{"compound": "spinel ZnAl2Se4(1 1 1) slab", "system": "terminated by a half layer of Al, with Se beneath, from the bulk band edges", "method": "HSE06", "surface electron affinity [eV]": 4.63}
{"compound": "trigonal MgRh3Ga2", "space_group": "P-3m1, trigonal", "method": "r2SCAN", "DOS(E_F) [per eV per atom]": 0.21}
{"compound": "Cu2CdSnTeSe3", "space_group": "Cm", "system": "at 300 K", "method": "r2SCAN+rVV10", "median MFP of heat-carrying phonons [nm]": 130, "median speed of heat-carrying phonons [km/s]": 1.9, "median heat-carrier lifetime [ps]": 61}
{"compound": "tetragonal AuGaS2", "space_group": "P4_2/m, tetragonal", "method": "r2SCAN", "electron effective mass [m_e]": 1.08}
{"compound": "triclinic Co3Cr4(PO4)6(0 1 0) slab", "space_group": "P-1, triclinic", "system": "CrO3-terminated, with P beneath", "method": "r2SCAN+U", "magnetization integrated within the sphere around each topmost Cr atom [Bohr magnetons]": 2.31, "magnetization integrated within the sphere around each topmost Co atom [Bohr magnetons]": 2.54}
{"compound": "tetragonal SrFe2P4", "space_group": "I4/mmm, tetragonal", "method": "r2SCAN", "E_f [eV/atom]": -0.58}
{"compound": "orthorhombic NbMnAs", "space_group": "Pnma, orthorhombic", "method": "r2SCAN", "net spin moment [μB per atom]": 0.00}
{"compound": "CsLiS", "space_group": "P63/mmc", "method": "PBEsol", "remark": "doubtful", "hole eff. mass (directional harmonic avg.) [m_e]": 0.892}
{"compound": "NbVNi", "space_group": "Imma", "method": "r2SCAN+SOC", "V orbital magnetic moment (spin quantization axis along b) [Bohr magnetons]": -0.001, "Ni orbital magnetic moment (spin quantization axis along b) [Bohr magnetons]": 0.019, "local orbital moment on Nb for spin quantisation along the a axis [Bohr magnetons]": 0.000, "local orbital moment on V for spin quantisation along the a axis [Bohr magnetons]": -0.007, "local orbital moment on Ni for spin quantisation along the a axis [Bohr magnetons]": 0.023}
{"compound": "cubic Ba2CuTaO6", "space_group": "Fm-3m, cubic", "system": "at 600 K", "method": "r2SCAN", "wavenumber below which vibrational modes carry 50% of the heat current [cm^-1]": 73, "wavenumber below which vibrational modes carry 90% of the heat current [cm^-1]": 320}
{"compound": "P6_3mc gallium nitride (0001)B with a Fm-3m hafnium oxide (111) overlayer, coincidence cell 3", "method": "r2SCAN+rVV10 with HSE06 band edges", "ΔE_v (HfO2 relative to GaN) [eV]": -0.708, "ΔE_c (HfO2 relative to GaN) [eV]": 1.52, "measured": "the interface of GaN with HfO2: valence band offset 0.3 eV (in size), conduction band offset 1 eV (HfO2's edge is the higher, plasma-enhanced ALD film, in situ XPS/UPS)"}
{"compound": "monoclinic GaTeF", "space_group": "Pm, monoclinic", "system": "hydrogen interstitial defect (H_i)", "method": "DD-RSH-CAM", "(-1/+1) defect level above the top of the valence band [eV]": 2.53, "(-1/+1) defect level below the bottom of the conduction band [eV]": 0.85}